DFT results

Compound  Space group  System  Functional  Result
triclinic V$_{4}$AlZn$_{5}$  P1, #1  -  GGA-PBEsol  formation energy 0.0 eV atom⁻¹
tetragonal Cs$_{2}$TaI$_{2}$Br$_{4}$  I4/mmm, #139  -  r²SCAN+rVV10  minimum tantalum–bromine bond distance d$_{min}$ 2.57 Å; minimum tantalum–iodine bond distance d$_{min}$ 2.81 Å; minimum cesium–iodine bond distance d$_{min}$ 3.89 Å
Mn2 Na3 Se6 U1  C2/m  -  HSE06  calculated bandgap 1.2 eV
K6EuI8  Fm-3m  -  r²SCAN+rVV10  electron effective mass m* 0.36 m_e
trigonal La$_{3}$MnGa$_{5}$O$_{14}$  P321, #150  -  r²SCAN+U  B/G 2.87; longitudinal sound velocity 6.04 km s⁻¹; transverse acoustic velocity 2.95 km s⁻¹; average sound velocity 3.31 km s⁻¹; Debye temperature 420 K; minimum lattice thermal conductivity κ$_{min}$ 1.2 W/m·K
monoclinic NiPtS$_{2}$  C2/m, #12  -  r²SCAN+rVV10  calculated E$_{g}$^dir 0.26 eV
monoclinic Cu$_{2}$MgV$_{2}$O$_{8}$  P2$_{1}$/c, #14  -  r²SCAN+U  n(Cu 3d) per atom summed over filled states 9.1; VBM-referenced center of mass of the occupied Cu 3d partial DOS -3.28 eV; n(V 3d) per atom summed over filled states 2.9; VBM-referenced center of mass of the occupied V 3d partial DOS -3.41 eV; n(O 2p) per atom summed over filled states 5.0; VBM-referenced center of mass of the occupied O 2p partial DOS -2.61 eV
TiTaSb  I4/mmm  +3.6% shear strain between [001] and [110]  HSE03  calculated bandgap 0.0 eV
tetragonal Ti$_{3}$Ni$_{4}$In  P4/mmm, #123  -  r²SCAN  G 48.4 GPa; Young's modulus 132 GPa; Poisson's ratio ν 0.36; density 7.43 g/cm^3; bulk modulus 162 GPa; universal elastic anisotropy index 0.37
Y2Ir2Sn  Immm  -  r²SCAN  G 44.5 GPa; Young's modulus 120 GPa; Poisson's ratio ν 0.34; density 10.5 g/cm^3; bulk modulus 126 GPa; universal elastic anisotropy index 0.88
AgZn3  Pmm2  (100) surface  r²SCAN  surface formation energy 0.9 J m⁻²
Na2DyBiSe4  P2/m  -  r²SCAN+rVV10  mean Na Bader volume 9.6 Å^3; mean Dy Bader volume 16.5 Å^3; mean Bi Bader volume 22.9 Å^3; mean Se Bader volume 36.8 Å^3
Ni2PtZn  P4/mmm  -  r²SCAN with spin–orbit coupling  spin magnetization 0.32 T
Zn3NF3  Pm-3m  -  r²SCAN  η of the EFG at F 0.00
tetragonal Nb$_{2}$Ir$_{2}$InSb  I$\bar{4}$2d, #122  at 300 K  r²SCAN  ω at 50% κ$_{ph}$ accumulation (100 nm grains) 82 cm⁻¹; ω at 90% κ$_{ph}$ accumulation (100 nm grains) 178 cm⁻¹
hexagonal Li$_{2}$O$_{2}$  P6$_{3}$/mmc, #194  -  r²SCAN  energy separation ΔE to the next valence band 0.00 eV
TiPd5Pt6  Immm  -  r²SCAN  mean Ti Bader volume 8.7 Å^3; mean Pd Bader volume 14.2 Å^3; mean Pt Bader volume 16.7 Å^3
monoclinic Sr$_{3}$Pd$_{2}$Ga$_{4}$  C2/m, #12  -  r²SCAN  plasma frequency 4.02 eV; Fermi-surface rms average of v$_{F}$ 5.29 ×10⁵ m/s; figure of merit ρ$_{0λ}$ 17.6 ×10⁻¹⁶ Ω m²; lowest free-carrier plasma energy 2.84 eV; maximum plasma frequency 4.64 eV; ρ × λ (best axis) 13.8 ×10⁻¹⁶ Ω m²
monoclinic RbTl$_{2}$BrF$_{2}$  P2$_{1}$/m, #11  -  r²SCAN+rVV10  electron DOS effective mass 1.3 m_e; effective DOS N$_{c}$ (T = 300 K) 3.9e+19 per cm³; energy offset of the second conduction band from the first 0.30 eV; valence-band hole effective mass 1.3 m_e; valence-band density-of-states effective mass 1.3 m_e; N$_{V}$ (300 K) 3.7e+19 per cm³
cubic CuTi$_{4}$S$_{8}$  F$\bar{4}$3m, #216  -  r²SCAN  unscreened plasma energy ħω_pl 2.1 eV; root mean square electron velocity on the Fermi surface 0.27 ×10⁶ m/s; Allen–Dynes logarithmically averaged phonon energy 21 meV; Allen–Dynes root-mean-square phonon frequency ω$_{2}$ 25 meV; product λ⟨ω²⟩ of electron-phonon coupling strength and mean-square phonon energy 320 meV²; phonon energy at which the cumulative electron-phonon coupling λ(ω) reaches half its total 26 meV
trigonal In$_{2}$AlN$_{2}$As  P3m1, #156  -  PET-OMat-S (machine-learned potential)  formation energy -0.1 eV atom⁻¹
NpAsS  P21/m  -  r²SCAN  n(Np 6d) per atom summed over filled states 2.1; n(Np 5f) per atom summed over filled states 4.2; band center ε_5f − E$_{F}$ of occupied Np states -0.77 eV; n(As 4s) per atom summed over filled states 1.6; band center ε_4s − E$_{F}$ of occupied As states -10.92 eV; n(As 4p) per atom summed over filled states 3.3
hexagonal LiAtO$_{3}$  P6$_{3}$, #173  -  r²SCAN  mean Li Bader volume 2.9 Å^3; mean At Bader volume 16.1 Å^3; mean O Bader volume 14.7 Å^3
CsBa2Ta3O10  P4/mmm  Sr on Cs's site, in the growth that favours it most  r²SCAN with HSE06 band edges  defect formation energy ΔH$_{D}$,q (q = +1, E$_{F}$ = E$_{V}$) -2.63 eV; defect formation energy ΔH$_{D}$,q (q = 0, E$_{F}$ = E$_{V}$) 0.74 eV